First-principles data

Compound	Symmetry	Method	Result
GaPdLu	Pnma, No. 62	r2SCAN	unit cell volume 223.3 Å³; number of atoms in the cell 12
AlAu$_2$BSe$_4$	I-4, No. 82	AM05	unit cell volume 350.7 Å³; number of atoms in the cell 16; volume per atom 21.92 Å³
InNiPdMn	F-43m, No. 216	PET-OMat-S (machine-learned potential)	unit cell volume (Z = 4) 244.1 Å³
PdY$_3$Se$_2$	Fddd, No. 70	r2SCAN	unit cell volume (96 atoms) 2342 Å³; volume per atom 24.40 Å³
W$_3$Ta$_5$	Cmmm, No. 65	r2SCAN	unit cell volume (Z = 2) 273.1 Å³; volume per atom 17.07 Å³
Al$_2$Cu$_7$O$_{10}$	C2/m, No. 12	r2SCANh	unit cell volume 778.2 Å³; number of formula units Z 4; volume per atom 10.24 Å³
Ti3Pt12Cu	P4/mmm	SevenNet-0 (machine-learned potential)	unit cell volume 245.2 Å³; number of atoms in the cell 16
GaAgTeS	Pna2$_1$, No. 33	r2SCAN	unit cell volume (Z = 4) 415.0 Å³; volume per atom 25.94 Å³
GaInPAs	Pm, No. 6	PBEsol	unit cell volume (8 atoms) 191.1 Å³; volume per atom 23.89 Å³
AgMnInS3	P1	HSE06	unit cell volume 143.7 Å³; number of formula units Z 1; volume per atom 23.96 Å³
Pb$_5$SSe$_2$Te$_2$	R3m, No. 160	PET-OMat-S (machine-learned potential)	unit cell volume (hexagonal axes, 30 atoms) 944.3 Å³
TiHfPb$_2$O$_6$	Fm-3m, No. 225	PBEsol	unit cell volume 516.2 Å³; number of formula units Z 4
Sn$_2$ZnAgTa$_2$TiGe	P4bm, No. 100	r2SCAN	unit cell volume (Z = 10) 1505 Å³; volume per atom 18.81 Å³
Ni$_4$Pt$_3$Fe	Immm, No. 71	PBEsol	unit cell volume (Z = 2) 198.9 Å³; volume per atom 12.43 Å³
MgZn5Se3Te3	P3m1	CHGNet 0.3.0 (machine-learned potential)	unit cell volume 326.0 Å³; number of atoms in the cell 12
Zn2Fe2OTe3	P-4m2	r2SCAN	unit cell volume 183.2 Å³; number of atoms in the cell 8; volume per atom 22.90 Å³
rhombohedral Sb	-	r2SCAN	unit cell volume (hexagonal axes, 6 atoms) 188.9 Å³
Pb$_2$SbI	R-3m, No. 166	HSE06	unit cell volume (hexagonal axes) 434.7 Å³; number of formula units Z 3
Ti$_2$SnTe$_6$	P-31m, No. 162	rVV10	unit cell volume 273.6 Å³; number of atoms in the cell 9
AlScN$_2$	P-4m2, No. 115	MACE-MPA-0 (machine-learned potential)	unit cell volume 50.05 Å³; number of formula units Z 1
Mg$_5$Al(OH)$_{13}$·4H$_2$O	P1, No. 1	r2SCAN+rVV10	unit cell volume (Z = 1) 366.1 Å³
Sn$_2$Nb$_3$	P4/mbm, No. 127	r2SCAN	unit cell volume (10 atoms) 198.2 Å³; volume per atom 19.82 Å³
Sr3Pd4Si2	C2/m	r2SCAN	unit cell volume (18 atoms) 415.4 Å³
AlRh$_3$	I4/mmm, No. 139	PET-MAD-S 1.6 (machine-learned potential)	unit cell volume 109.0 Å³; number of formula units Z 2; volume per atom 13.63 Å³